C4 Si1 Ta2 V1 [No. 160] by DFT-PBEsol → electronic DOS in a window of about ±0.2 eV centered on the Fermi energy 0.365 states/eV per atom